Formula  Space group  Theory  Remark  Result  observed
chalcopyrite BeGeP₂  -  HSE  -  calculated least direct gap 1.92 eV; calculated band gap with spin-orbit coupling 1.58 eV  -
orthorhombic calcium scandate  Pnma  GW (G0W0@r2SCAN)  -  calculated least direct gap 6.08 eV; quasiparticle weight at valence top 0.77; quasiparticle weight at conduction bottom 0.81  -
monoclinic Ge₂As₃P  Cm  HSE  -  calculated least direct gap 1.93 eV; density 4.33 g/cm³; energy above competing phases 33 meV/atom  -
triclinic AgPuH₂Cl₈  P1̄  r2SCAN+rVV10  -  calculated least direct gap 0.57 eV; calculated band gap with spin-orbit coupling 0.41 eV  -
cubic Cd₄SeS₃  P4̄3m  r2SCAN+rVV10  -  calculated least direct gap 1.36 eV  -
PN2H  P212121  HSE  -  calculated least direct gap 6.20 eV  -
hexagonal lanthanum(III) hydroxide  -  HSE  -  calculated least direct gap 5.41 eV; calculated band gap with spin-orbit coupling 5.40 eV  -
orthorhombic BaIrH₅  Pna2₁  HSE  -  calculated least direct gap 3.79 eV; calculated band gap with spin-orbit coupling 3.43 eV; calculated least direct gap with spin-orbit coupling 3.58 eV  -
NaCl-type thulium nitride  -  GW (G0W0@r2SCAN)  4f levels left out  calculated least direct gap 1.64 eV; quasiparticle weight at valence top 0.75; quasiparticle weight at conduction bottom 0.80  -
triclinic K₂Mn(SeO₄)₂·2H₂O  P1̄  HSE  -  calculated least direct gap 4.22 eV  -
Er2SiO4S  Cmce  HSE  4f levels left out  calculated least direct gap 3.88 eV  -
KGeVTe3  P21/m  HSE  -  calculated least direct gap 0.62 eV; calculated band gap with spin-orbit coupling 0.35 eV  -
hexagonal gallium sesquisulfide  P6₁22  HSE  -  calculated least direct gap 3.04 eV; calculated band gap with spin-orbit coupling 3.04 eV  Ga2S3 (Cc): band gap = 2.8 eV; Ga2S3 (α, monoclinic, Cc): optical gap = 3.44 eV
trigonal Tl₂Pb₂Ge₂O₇  P3̄m1  HSE  -  calculated least direct gap 3.59 eV; calculated band gap with spin-orbit coupling 3.46 eV; calculated least direct gap with spin-orbit coupling 3.52 eV  -
trigonal thallium(I) pyrophosphate  P3̄m1  HSE  -  calculated least direct gap 3.91 eV; calculated band gap with spin-orbit coupling 3.49 eV  -
monoclinic Cs₂Rb₃InCl₆  C2/m  HSE  -  calculated least direct gap 4.54 eV; calculated band gap with spin-orbit coupling 4.37 eV  -